Simulation summary

| crystal | space group | functional | result |
|---|---|---|---|
| Li2HfF6 | P-31m | r²SCAN | average Bader volume of Li 2.9 Å^3; average Bader volume of Hf 9.7 Å^3; average Bader volume of F 13.7 Å^3 |
| Pb6(Te2O6)(TeO3)2Br4 | C2/m | r²SCAN | average Bader volume of Pb 22.1 Å^3; average Bader volume of Te 19.8 Å^3; average Bader volume of Br 35.3 Å^3; average Bader volume of O 14.2 Å^3 |
| Ti2CuAl | P4/mmm | r²SCAN | average Bader volume of Ti 12.1 Å^3; average Bader volume of Cu 19.4 Å^3; average Bader volume of Al 16.9 Å^3 |
| BaZn₂Al₂ | I4/mmm | r²SCAN | average Bader volume of Ba 26.6 Å^3; average Bader volume of Zn 23.2 Å^3; average Bader volume of Al 20.5 Å^3 |
| Mg5Ag2Ga5 | C2/m | r²SCAN | average Bader volume of Mg 7.1 Å^3; average Bader volume of Ag 26.3 Å^3; average Bader volume of Ga 27.9 Å^3 |
| La3RhPt2In3 | P-62m | r²SCAN | average Bader volume of La 21.9 Å^3; average Bader volume of Rh 23.1 Å^3; average Bader volume of Pt 28.6 Å^3; average Bader volume of In 22.8 Å^3 |
| C₁₄H₁₄I₂N₂O₂Pt | P2₁/c | r2SCAN+rVV10 | average Bader volume of N 11.7 Å^3; average Bader volume of H 6.2 Å^3; average Bader volume of Pt 22.7 Å^3; average Bader volume of C 9.8 Å^3; average Bader volume of O 18.5 Å^3; average Bader volume of I 46.6 Å^3 |
| La₄AsS₃ | I4/mmm | r2SCAN+rVV10 | average Bader volume of La 22.7 Å^3; average Bader volume of As 33.3 Å^3; average Bader volume of S 28.8 Å^3 |
| Cu4Au2Al | I4/mmm | r²SCAN | average Bader volume of Cu 13.0 Å^3; average Bader volume of Au 22.2 Å^3; average Bader volume of Al 6.5 Å^3 |
| AgSn₄ | P4/nbm | r²SCAN | average Bader volume of Ag 21.0 Å^3; average Bader volume of Sn 27.1 Å^3 |
| TiTaMoCo | F4̄3m | r²SCAN | average Bader volume of Ti 9.8 Å^3; average Bader volume of Ta 15.6 Å^3; average Bader volume of Mo 19.0 Å^3; average Bader volume of Co 15.3 Å^3 |
| CuNpO2(TeO3)2 | P-1 | r2SCAN+U+rVV10 | average Bader volume of Cu 12.3 Å^3; average Bader volume of Np 14.2 Å^3; average Bader volume of Te 17.3 Å^3; average Bader volume of O 14.5 Å^3 |
| Cs₂PdAt₆ | Fm3̄m | r2SCAN+rVV10 | average Bader volume of Cs 37.9 Å^3; average Bader volume of Pd 18.0 Å^3; average Bader volume of At 47.8 Å^3 |
| La₄NiIn | P2₁/m | r²SCAN | average Bader volume of La 28.7 Å^3; average Bader volume of Ni 26.0 Å^3; average Bader volume of In 42.5 Å^3 |
| CaCe2S2F4 | I4/mmm | r²SCAN | average Bader volume of Ca 11.5 Å^3; average Bader volume of Ce 17.9 Å^3; average Bader volume of S 25.2 Å^3; average Bader volume of F 13.4 Å^3 |
| Mo2PtC | P-3m1 | r²SCAN | average Bader volume of Mo 12.4 Å^3; average Bader volume of Pt 18.3 Å^3; average Bader volume of C 8.6 Å^3 |
| C₁₇H₁₇ClN₂O₃ | P1̄ | r2SCAN+rVV10 | average Bader volume of C 9.1 Å^3; average Bader volume of H 6.0 Å^3; average Bader volume of O 14.5 Å^3; average Bader volume of N 18.6 Å^3; average Bader volume of Cl 32.2 Å^3 |
| CsRb₂ThI₈ | P2/m | r2SCAN+rVV10 | average Bader volume of Cs 43.0 Å^3; average Bader volume of Rb 29.0 Å^3; average Bader volume of Th 22.8 Å^3; average Bader volume of I 51.9 Å^3 |
| Sr2MgCu4Ge3 | P-4m2 | r²SCAN | average Bader volume of Sr 18.2 Å^3; average Bader volume of Mg 7.2 Å^3; average Bader volume of Cu 18.7 Å^3; average Bader volume of Ge 23.4 Å^3 |
| RuW₂Se₄ | P1̄ | r²SCAN | average Bader volume of Ru 14.5 Å^3; average Bader volume of W 14.0 Å^3; average Bader volume of Se 27.4 Å^3 |
| ZrTiZn₁₇ | R3m | r²SCAN | average Bader volume of Zr 16.6 Å^3; average Bader volume of Ti 13.6 Å^3; average Bader volume of Zn 14.5 Å^3 |
| SrWNiP₂ | I4̄m2 | r²SCAN | average Bader volume of Sr 18.9 Å^3; average Bader volume of W 16.4 Å^3; average Bader volume of Ni 12.7 Å^3; average Bader volume of P 22.5 Å^3 |
| ZrTiSe | P4/nmm | r²SCAN | average Bader volume of Zr 18.5 Å^3; average Bader volume of Ti 16.0 Å^3; average Bader volume of Se 25.3 Å^3 |
| Rb3AuSn4 | Pmmn | r²SCAN | average Bader volume of Rb 33.1 Å^3; average Bader volume of Au 34.3 Å^3; average Bader volume of Sn 45.8 Å^3 |
| NaTl₂Cr₃F₁₂ | C2/m | r2SCAN+U | average Bader volume of Na 9.3 Å^3; average Bader volume of Tl 32.7 Å^3; average Bader volume of Cr 7.4 Å^3; average Bader volume of F 14.5 Å^3 |
| CsCdInCl₆ | P312 | r2SCAN+rVV10 | average Bader volume of Cs 38.9 Å^3; average Bader volume of Cd 15.8 Å^3; average Bader volume of In 13.6 Å^3; average Bader volume of Cl 32.6 Å^3 |
| Mg₂Pd₂Pt₄B | I4/mmm | r²SCAN | average Bader volume of Mg 5.4 Å^3; average Bader volume of Pd 17.3 Å^3; average Bader volume of Pt 20.2 Å^3; average Bader volume of B 5.0 Å^3 |
| ordered Mg₀.₅Zn₀.₅Ga | Pnma | r²SCAN | average Bader volume of Mg 6.8 Å^3; average Bader volume of Zn 18.3 Å^3; average Bader volume of Ga 21.9 Å^3 |
| NbV₂Ir₃ | P4/mmm | r²SCAN | average Bader volume of Nb 12.9 Å^3; average Bader volume of V 8.9 Å^3; average Bader volume of Ir 18.6 Å^3 |
| CsBaB3O6 | P321 | r²SCAN | average Bader volume of Cs 35.8 Å^3; average Bader volume of Ba 23.8 Å^3; average Bader volume of B 1.7 Å^3; average Bader volume of O 17.2 Å^3 |
| MgAg4Bi | F-43m | r²SCAN | average Bader volume of Mg 8.5 Å^3; average Bader volume of Ag 20.9 Å^3; average Bader volume of Bi 30.6 Å^3 |
| Ti5As3 | Pnma | r²SCAN | average Bader volume of Ti 11.6 Å^3; average Bader volume of As 23.3 Å^3 |